Calculated properties

crystal	symmetry	method	remark	total spin moment [μB/formula unit]
TaTiMn4	F-43m	WC	other calculations of this phase find no net moment	1.23
Ca3Sn	Pm-3m	DFT (r2SCAN)	-	0.00